| compound | symmetry | theory | remark | result |
|---|---|---|---|---|
| Al4AsS3 | I4/mmm | LDA | - | cell volume V (16 atoms) 266.7 Å³ |
| TiAl3-type Ga3Nb | - | PET-OMAD-S (machine-learned potential) | - | cell volume V (Z = 2) 123.6 Å³ |
| B2C6Ca | P6/mmm | r2SCAN+rVV10 | - | cell volume V (Z = 1) 102.5 Å³; volume per atom 11.39 Å³ |
| RuTi | R-3m | LDA | - | cell volume V (hexagonal axes, Z = 3) 82.76 Å³; volume per atom 13.79 Å³ |
| Na3S8UY3 | R-3m | r²SCAN | - | cell volume V (hexagonal axes) 1100 Å³; number of atoms in the cell 45 |
| CoNiPt2 | Pmm2 | PET-OMat-S (machine-learned potential) | - | cell volume V (12 atoms) 160.5 Å³ |
| CaLa4Sb5 | Immm | r2SCAN+rVV10 | - | cell volume V (Z = 2) 688.8 Å³ |
| PtSn4-type IrSn4 | - | PET-OMat-S (machine-learned potential) | - | cell volume V (20 atoms) 474.6 Å³; volume per atom 23.73 Å³ |
| In2Se3 | Cm | PET-MAD-S 1.6+D3(BJ) (machine-learned potential) | - | cell volume V (10 atoms) 257.7 Å³; volume per atom 25.77 Å³ |
| bismuth ferrite (BiFeO3) | R3c | PET-OMat-S (machine-learned potential) | not the ground state | cell volume V (hexagonal axes) 387.9 Å³; number of atoms in the cell 30 |
| Ag15Mn2Pd3 | R-3m | r²SCAN | - | cell volume V (hexagonal axes, Z = 3) 1003 Å³; volume per atom 16.71 Å³ |
| Br6KNaU | P-31c | r2SCAN+U | - | cell volume V (18 atoms) 674.3 Å³ |
| FeGa8Sc2 | P4/mmm | r²SCAN | - | cell volume V 180.4 Å³; number of formula units Z 1 |
| Ca2NiRh | Immm | GGA-PBEsol | - | cell volume V (Z = 2) 151.3 Å³; volume per atom 18.91 Å³ |
| CoTa4Ti5 | P4/mmm | GGA-PBEsol | - | cell volume V (Z = 1) 160.7 Å³; volume per atom 16.07 Å³ |
| Ag2Te2Se | C2/m | r²SCAN | - | cell volume V (10 atoms) 262.8 Å³ |